With HSE06, we obtain for Fe2Ni9Pb (space group P4/mmm, No. 123) (remark: another spin order may be lower) a net magnetic moment of 13.61 μB/formula unit. Calculations on Zn4VS5 (space group P1, No. 1) with r²SCAN yield a net magnetic moment of 0.00 μB/formula unit. Calculations on Cs2SnGeBr6 (space group Amm2) with r2SCAN+rVV10 yield a net magnetic moment of 0.00 μB/formula unit. Calculations on tricobalt tetraselenide (space group C2/m, No. 12) with HSE03 (remark: other calculations of this phase find no net moment) yield a net magnetic moment of 1.20 μB/formula unit. Calculations on PaIrSi3 (space group I4mm, No. 107) with r²SCAN yield a net magnetic moment of 0.64 μB/formula unit. With r²SCAN, we obtain for Cu2GeTe2S (space group Imm2, No. 44) a net magnetic moment of 0.00 μB/formula unit. Calculations on Na3LiCr2S6 (space group C2/m) with r²SCAN yield a net magnetic moment of 4.01 μB/formula unit. With r2SCAN+rVV10, we obtain for LiAcSb2Se (space group I4/mmm, No. 139) a net magnetic moment of 0.00 μB/formula unit. With r²SCAN, we obtain for Y2Pd5Cu5 (space group Pmmm, No. 47) a net magnetic moment of 0.00 μB/formula unit. Calculations on MnFe2Ni (space group I4/mmm) with r²SCAN (remark: doubtful: it relaxed to a cell whose proportions differ from the given one's by over 8%) yield a net magnetic moment of 9.71 μB/formula unit. With r2SCAN+rVV10, we obtain for K8Hf4(O2)F22 (space group P-1, No. 2) a net magnetic moment of 0.00 μB/formula unit. Calculations on BaMn2Cu2As3 (space group P-4m2) with r²SCAN yield a net magnetic moment of 0.00 μB/formula unit. With r²SCAN, we obtain for Na2CuSn14As2 (space group F-43m, No. 216) a net magnetic moment of 0.00 μB/formula unit. With PBEsol, we obtain for Ti2FeIr (space group Fm-3m) a net magnetic moment of 0.75 μB/formula unit. With HSE06, we obtain for pyrochlore Y2Mn2O7 a net magnetic moment of 6.00 μB/formula unit. With r2SCAN+rVV10, we obtain for Sr3LaNb3O12 (space group R3, No. 146) a net magnetic moment of 0.00 μB/formula unit.